r²SCAN shifted to the HSE06 gap predicts that Ga2Al2GeO8 [#12] has a refractive index nearly perpendicular to (100) at a wavelength of 589 nm of 1.76, a RI at 589 nm (7° from the c axis) of 1.77 and a b-axis refractive index at 589 nm of 1.81. r2SCAN meta-GGA gives ZnAl5 [#38] a free-carrier plasma energy without interband screening of 10.98 eV, a lowest of the three principal unscreened plasma energies of 10.50 eV, an energy of the lowest plasmon mode of 15.63 eV, a localized surface plasmon resonance quality factor −ε_1/ε_2 at 633 nm of 3.5, a solar absorptance α_s (opaque) of 7 % and a luminous transmittance T_lum for a 10 nm thin film of 8 %. r²SCAN+rVV10 gives CdBiSb [#5] a principal component of the electric field gradient at the cadmium site of -22.3 ×10²¹ V/m², a quadrupole asymmetry parameter for cadmium of 0.28, a principal component of the electric field gradient at the bismuth site of -30.7 ×10²¹ V/m², a quadrupole asymmetry parameter for bismuth of 0.28, a magnitude of the Bi quadrupole coupling constant of 313 MHz and a highest ν_NQR(Bi) of 51.9 MHz. r2SCAN meta-GGA gives MoIr2Ge3 [#26] a n(Mo 4d) per atom summed over filled states of 5.5, a normalized first moment of the occupied Mo 4d projected density of states about E_F of -2.27 eV, a n(Ir 5d) per atom summed over filled states of 8.1, a normalized first moment of the occupied Ir 5d projected density of states about E_F of -2.93 eV, a n(Ge 4s) per atom summed over filled states of 1.4 and a normalized first moment of the occupied Ge 4s projected density of states about E_F of -9.13 eV. r2SCAN meta-GGA gives WAl2C3 [#36] a computed smallest valence-to-conduction band separation at the same k-point of 1.43 eV and a computed SOC-corrected band gap of 1.17 eV. r2SCAN meta-GGA gives Be2B2O5 [#44] a magnetic moment of 0.00 Bohr magnetons per atom. r²SCAN+SOC gives positive charge carriers (holes) in ZnSeO3·H2O [#14] a Seebeck coefficient at 300 K and a carrier concentration of 1e+18 cm⁻³ of 721 uV/K, a Seebeck coefficient at 300 K and a carrier concentration of 1e+19 cm⁻³ of 523 uV/K, a Seebeck coefficient at 300 K and a carrier concentration of 1e+20 cm⁻³ of 326 uV/K and a Seebeck coefficient at 300 K and a carrier concentration of 1e+21 cm⁻³ of 141 uV/K. EAM (force field) gives Ni2AgAu [#10] (remark: without LO-TO splitting) a maximum zone-center phonon frequency (no LO-TO splitting) of 231 cm^-1.